{"formula": "SnGe2", "sg": "P-3m1", "xc": "GFN1-xTB (tight binding)", "conventional cell volume [Å³]": 162.1, "number of atoms in the cell": 6, "volume per atom [Å³]": 27.02}
{"formula": "tetragonal ZrV2N", "sg": "P4/nmm", "xc": "PET-MAD-S 1.6 (machine-learned potential)", "unit cell volume [Å³]": 104.3, "number of atoms in the cell": 8, "volume per atom [Å³]": 13.04}
{"formula": "monoclinic BiAs7Te12", "sg": "Pm", "xc": "r2SCAN+D3(BJ)", "cell volume [Å³]": 629.0, "number of atoms in the cell": 20}
{"formula": "In6BiSbTe4", "sg": "C2/m", "xc": "SevenNet-l3i5 (machine-learned potential)", "unit cell volume (Z = 2) [Å³]": 740.6}
{"formula": "MgSbTe2Br", "sg": "C2/m", "xc": "GAM", "conventional cell volume (Z = 4) [Å³]": 720.1}
{"formula": "Y2PtGeH", "sg": "Amm2", "xc": "DFT (r2SCAN)", "volume of the unit cell [Å³]": 182.3, "number of atoms in the cell": 10, "volume per atom [Å³]": 18.23}
{"formula": "monoclinic Cu16Cd7CoO32", "sg": "C2", "xc": "r2SCAN+U", "unit cell volume (112 atoms) [Å³]": 1179}
{"formula": "triclinic SAt", "sg": "P-1", "xc": "DFT (LDA)", "remark": "doubtful: it relaxed to a cell whose proportions differ from the given one's by over 8%", "cell volume [Å³]": 142.3, "number of formula units Z": 2}
{"formula": "orthorhombic Ta3CN2", "sg": "Amm2", "xc": "DFT (r2SCAN)", "unit cell volume [Å³]": 139.4, "number of formula units Z": 2, "volume per atom [Å³]": 11.62}
{"formula": "cubic MnPdAs", "sg": "F-43m", "xc": "DFT-PBE", "conventional cell volume [Å³]": 214.6, "number of formula units Z": 4}
{"formula": "hexagonal close-packed Y", "xc": "DFT (r2SCAN)", "unit cell volume (2 atoms) [Å³]": 66.99}
{"formula": "cubic BP", "xc": "PET-MAD-S 1.6 (machine-learned potential)", "cell volume V [Å³]": 93.60, "number of atoms in the cell": 8, "volume per atom [Å³]": 11.70}
{"formula": "TaB2", "sg": "I41/amd", "xc": "DFT-PBEsol", "cell volume (Z = 4) [Å³]": 108.2, "volume per atom [Å³]": 9.018}
{"formula": "AsPO4", "sg": "Cmcm", "xc": "MACE-MPA-0 (machine-learned potential)", "remark": "doubtful: it relaxed to a cell whose proportions differ from the given one's by over 8%", "cell volume V [Å³]": 395.3, "number of formula units Z": 4}
{"formula": "CTGS (Ca3Ga3Si2TaO14)", "xc": "DFT (r2SCAN)", "conventional cell volume (Z = 1) [Å³]": 283.2}
{"formula": "cubic GaTa3N6", "sg": "Ia-3", "xc": "DFT (r2SCAN)", "unit cell volume [Å³]": 908.8, "number of formula units Z": 8}
{"formula": "orthorhombic Ca4Cu4As2BiSb", "sg": "Imm2", "xc": "HSEsol", "cell volume V (24 atoms) [Å³]": 516.7}
{"formula": "cubic MnGa", "sg": "Pm-3m", "xc": "DFT (r2SCAN)", "cell volume (2 atoms) [Å³]": 28.61, "volume per atom [Å³]": 14.30}
{"formula": "rhombohedral Ta2CAl", "sg": "R-3m", "xc": "DFT-PBEsol", "volume of the unit cell (hexagonal axes) [Å³]": 173.2, "number of atoms in the cell": 12}
{"formula": "rhombohedral Rb2MnNp3S8", "sg": "R3m", "xc": "r2SCAN+rVV10", "conventional cell volume (hexagonal axes) [Å³]": 1314, "number of atoms in the cell": 42}
{"formula": "Zr9Mo4Co", "sg": "P63/mmc", "xc": "DFT-PBE", "volume of the conventional unit cell [Å³]": 564.2, "number of formula units Z": 2, "volume per atom [Å³]": 20.15}
{"formula": "TaMnCo", "sg": "Imma", "xc": "DFT (r2SCAN)", "cell volume [Å³]": 161.0, "number of atoms in the cell": 12, "volume per atom [Å³]": 13.42}
{"formula": "In2AlP2As", "sg": "I-4m2", "xc": "PET-OMAD-S+D3(BJ) (machine-learned potential)", "unit cell volume (12 atoms) [Å³]": 285.3}
{"formula": "MnGa2", "sg": "P-1", "xc": "r2SCAN+rVV10", "cell volume [Å³]": 89.70, "number of formula units Z": 2}
{"formula": "cubic Mg8Pb3Ge", "sg": "Pm-3m", "xc": "PET-OMAD-S (machine-learned potential)", "cell volume V [Å³]": 302.7, "number of formula units Z": 1, "volume per atom [Å³]": 25.22}
{"formula": "CsCl-type RuGa", "xc": "PET-OMAD-S (machine-learned potential)", "conventional cell volume (Z = 1) [Å³]": 26.68, "volume per atom [Å³]": 13.34}
{"formula": "InNbF8", "sg": "Amm2", "xc": "HSE06+D3", "unit cell volume [Å³]": 254.4, "number of atoms in the cell": 20}
{"formula": "Ti3V2Ge3", "sg": "P63/mcm", "xc": "MACE-MPA-0 (machine-learned potential)", "cell volume [Å³]": 243.0, "number of atoms in the cell": 16}
{"formula": "orthorhombic CaCl2", "sg": "Pnnm", "xc": "MACE-MPA-0 (machine-learned potential)", "remark": "doubtful", "unit-cell volume (Z = 2) [Å³]": 175.5}
{"formula": "defect chalcopyrite CdAl2Te4", "xc": "DFT-PBEsol", "unit-cell volume (14 atoms) [Å³]": 443.0, "volume per atom [Å³]": 31.64}
{"formula": "PrAuPb", "sg": "P63mc", "xc": "DFT-PBEsol", "cell volume [Å³]": 151.6, "number of atoms in the cell": 6}
{"formula": "LiCrGe2O6 pyroxene", "xc": "AM05", "conventional cell volume (Z = 4) [Å³]": 434.4}